Computed values

r²SCAN+D3(BJ) gives Zn2SiGeSe6 (space group R3) a unit cell volume (hexagonal axes) of 655.4 Å³ and a number of formula units Z of 3. r2SCAN meta-GGA predicts that Gd$_{2}$HgO$_{4}$ (space group C2/m) has a unit cell volume of 433.7 Å³ and a number of atoms in the cell of 28. r²SCAN+U predicts that Na$_{2}$NiF$_{5}$ (space group C2/c) has a volume of the conventional unit cell of 401.9 Å³ and a number of atoms in the cell of 32. r2SCAN meta-GGA predicts that IrAuZn2 (space group P4/mmm) has a unit cell volume (Z = 1) of 57.88 Å³ and a volume per atom of 14.47 Å³. LAK predicts that SnSi$_{3}$ (space group P$\bar{4}$m2) has a volume of the unit cell of 96.19 Å³ and a number of atoms in the cell of 4. r²SCAN+rVV10 gives NbGeSb (space group P4/nmm) a volume of the conventional unit cell of 113.6 Å³ and a number of formula units Z of 2. r2SCAN meta-GGA predicts that ZnAl$_{2}$SiP$_{4}$ (space group I$\bar{4}$2m) has a cell volume (16 atoms) of 315.5 Å³ and a volume per atom of 19.72 Å³. r2SCAN meta-GGA predicts that MgCd$_{2}$S$_{3}$ (space group Imm2) has a volume of the unit cell of 293.1 Å³ and a number of atoms in the cell of 12. DFT (PBEsol) predicts that InBi (space group Fm$\bar{3}$m) has a conventional cell volume (Z = 4) of 238.6 Å³. PBEsol+D3(BJ)-ATM+SOC predicts that Fr$_{2}$TlInI$_{6}$ (space group Fm$\bar{3}$m) has a volume of the unit cell of 1738 Å³ and a number of atoms in the cell of 40. DFT (PBE) gives Zr$_{4}$AlIn (space group P$\bar{6}$m2) a volume of the conventional unit cell (6 atoms) of 130.5 Å³. r²SCAN+rVV10 gives RbLi2Sb (space group Fm-3m) a cell volume of 400.2 Å³, a number of formula units Z of 4 and a volume per atom of 25.01 Å³. DFT (PBE) gives Cu3SnO (space group P-4m2) a conventional cell volume (Z = 1) of 75.41 Å³ and a volume per atom of 15.08 Å³. SevenNet-0 (machine-learned potential) predicts that HfZrCN (space group P2$_{1}$/m) has a unit-cell volume (Z = 2) of 99.66 Å³ and a volume per atom of 12.46 Å³. AM05 predicts that MgCNi3 (space group Pm-3m) has a unit cell volume (Z = 1) of 53.62 Å³. rVV10 gives Y$_{2}$In$_{2}$Se$_{5}$S (space group Cm) a unit cell volume of 578.6 Å³ and a number of formula units Z of 2. PET-OMat-S+D3(BJ) (machine-learned potential) predicts that MgZnSi$_{2}$As$_{4}$ (space group I$\bar{4}$) has a cell volume of 356.8 Å³ and a number of formula units Z of 2. r2SCAN meta-GGA predicts that AgSbTe2 (space group Amm2) has a volume of the conventional unit cell of 223.1 Å³, a number of formula units Z of 2 and a volume per atom of 27.89 Å³. r2SCAN meta-GGA predicts that Rb2K2Au9 (space group R-3m) has a unit cell volume (hexagonal axes) of 991.0 Å³ and a number of atoms in the cell of 39. r2SCAN meta-GGA gives HfZnP$_{2}$ (space group P3m1) a unit cell volume of 77.76 Å³, a number of atoms in the cell of 4 and a volume per atom of 19.44 Å³. MS0 gives HgTl$_{2}$PbBr$_{4}$ (space group C2/m) a unit cell volume of 562.5 Å³, a number of atoms in the cell of 16 and a volume per atom of 35.15 Å³. r2SCAN meta-GGA predicts that Y8Si (space group C2/m) has a volume of the conventional unit cell of 2251 Å³ and a number of formula units Z of 8. r2SCAN meta-GGA gives Mg3Ti2O7 (space group Cmc21) a volume of the conventional unit cell of 483.4 Å³ and a number of formula units Z of 4. DFT (PBEsol) gives Ru$_{2}$As$_{3}$P (space group Pm) a unit-cell volume of 95.81 Å³ and a number of formula units Z of 1. DFT (PBEsol) predicts that B2NP (space group R3m) has a unit cell volume (hexagonal axes) of 104.6 Å³ and a number of atoms in the cell of 12. DFT (PBEsol) predicts that Mg4IrAuIn2 (space group P-6m2) has a unit-cell volume (Z = 1) of 158.4 Å³ and a volume per atom of 19.80 Å³. DFT (PBEsol) gives Pb$_{3}$ZrO$_{5}$ (space group I4/mcm) a unit cell volume of 578.3 Å³ and a number of atoms in the cell of 36. DFT (PBEsol) predicts that ThNiIn (space group P$\bar{6}$2m) has a volume of the conventional unit cell of 186.9 Å³ and a number of formula units Z of 3. r²SCAN+D4 predicts that WS4 (space group C2) has a cell volume V of 628.8 Å³ and a number of formula units Z of 6. DFT (PBEsol) gives Ba$_{2}$TlNbO$_{6}$ (space group R$\bar{3}$) a cell volume (hexagonal axes, Z = 3) of 441.8 Å³ and a volume per atom of 14.73 Å³. PET-OMat-S (machine-learned potential) predicts that HCl (space group P6$_{3}$mc) has a unit cell volume of 101.1 Å³, a number of atoms in the cell of 4 and a volume per atom of 25.27 Å³. GFN1-xTB (tight binding) gives CaF2-type CoSi$_{2}$ a unit-cell volume (12 atoms) of 164.2 Å³.